Computed values

Q: What does r²SCAN+rVV10 give for Cl_i in HgSb2 [P-3m1, No. 164] (remark: with one Hg atom pushed out of its site, sensitive to the k-mesh, with the framework broken)?
A: The binding energy for single-Cl insertion is 0.48 eV.

Q: What does r²SCAN+rVV10 give for Cl_i in ordered In0.875Al0.125P [F-43m, No. 216] (remark: may include the filling of a band)?
A: The binding energy for single-Cl insertion is -1.94 eV.